| Crystal | Space group | Theory | Result |
|---|---|---|---|
| CaBaTe₂ | P4/mmm | DFT-LDA | volume of the conventional unit cell (4 atoms) 144.8 Å³ |
| fcc Au | - | DFT-LDA | volume of the conventional unit cell (4 atoms) 66.18 Å³ |
| Pb2C | I-4m2 | OFR2 | volume of the conventional unit cell 294.9 Å³; number of atoms in the cell 12 |
| GaAlSc₆O₂ | Fmmm | SevenNet-l3i5 (machine-learned potential) | volume of the conventional unit cell 688.7 Å³; number of formula units Z 4; volume per atom 17.22 Å³ |
| SrNa₄CS | P-6m2 | r²SCAN | volume of the conventional unit cell 163.6 Å³; number of formula units Z 1 |
| Mg2Hg2SSe3 | P3m1 | MACE-MPA-0 (machine-learned potential) | volume of the conventional unit cell 225.0 Å³; number of formula units Z 1 |
| RbLiZrF6 | P312 | B3PW91 | volume of the conventional unit cell (9 atoms) 162.1 Å³ |
| HfSnK₂Se₄ | P2/m | HISS+SOC | volume of the conventional unit cell 225.4 Å³; number of formula units Z 1 |
| Hf3NiP2 | Pnma | r²SCAN | volume of the conventional unit cell (24 atoms) 387.8 Å³ |
| PtSbTe | P2₁3 | r2SCAN+rVV10 | volume of the conventional unit cell (12 atoms) 283.9 Å³ |
| SnCu₂MgSe₄ | C2/m | GGA-PBE | volume of the conventional unit cell 336.9 Å³; number of formula units Z 2; volume per atom 21.06 Å³ |
| PdGdP | P6₃/mmc | r²SCAN | volume of the conventional unit cell 115.2 Å³; number of formula units Z 2 |
| NiAs-type SnIr | - | PET-OMAD-S (machine-learned potential) | volume of the conventional unit cell (Z = 2) 76.62 Å³; volume per atom 19.15 Å³ |
| IrRa₃O₆ | C2/m | r²SCAN | volume of the conventional unit cell 358.6 Å³; number of formula units Z 2 |
| VFeS₂Se₂ | P-6m2 | PBE+D3(BJ) | volume of the conventional unit cell (Z = 1) 104.0 Å³; volume per atom 17.33 Å³ |
| Ti2CuAg3 | P-6m2 | HSE | volume of the conventional unit cell (6 atoms) 97.08 Å³ |
| BaHgO2 | R-3m | r²SCAN | volume of the conventional unit cell (hexagonal axes) 286.0 Å³; number of atoms in the cell 12; volume per atom 23.83 Å³ |
| Ca₃P₂O₈ | R-3m | PBE+D3(BJ) | volume of the conventional unit cell (hexagonal axes, 39 atoms) 446.1 Å³ |
| AlAg | P-3m1 | PET-OMAD-S (machine-learned potential) | volume of the conventional unit cell (Z = 2) 65.07 Å³ |
| Ga₂Ba₃Ge₂ | Immm | r²SCAN | volume of the conventional unit cell (14 atoms) 437.0 Å³; volume per atom 31.21 Å³ |
| PbAgAsO₄ | P-1 | r²SCAN | volume of the conventional unit cell (Z = 2) 215.5 Å³; volume per atom 15.39 Å³ |
| GaY₃ | Pm-3m | r²SCAN | volume of the conventional unit cell 106.0 Å³; number of formula units Z 1 |
| Ga₆P₅As | P3m1 | GFN1-xTB (tight binding) | volume of the conventional unit cell (Z = 1) 272.8 Å³; volume per atom 22.73 Å³ |
| Au₇Pd | Fm-3m | r²SCAN | volume of the conventional unit cell 549.4 Å³; number of formula units Z 4 |
| InHf₃N | Pm-3m | r²SCAN | volume of the conventional unit cell (Z = 1) 88.25 Å³ |
| Ag₄CuRh | Pmmm | GGA-PBEsol | volume of the conventional unit cell (Z = 1) 91.55 Å³ |
| Ga₃Co | P4₂/mnm | GGA-PBEsol | volume of the conventional unit cell (16 atoms) 244.5 Å³; volume per atom 15.28 Å³ |
| Rb₃KGe₂I₈ | Amm2 | r²SCAN | volume of the conventional unit cell 1257 Å³; number of atoms in the cell 28 |
| SnSi₇ | Pm | PET-OMat-S (machine-learned potential) | volume of the conventional unit cell 176.5 Å³; number of atoms in the cell 8 |
| LiMn3Sb2 | P4/nmm | r²SCAN | volume of the conventional unit cell 237.4 Å³; number of formula units Z 2 |
| CuRh₁₄Fe | Amm2 | r²SCAN | volume of the conventional unit cell 434.2 Å³; number of formula units Z 2 |
| NbCoGe | Pnma | GGA-PBEsol | volume of the conventional unit cell (Z = 4) 165.2 Å³ |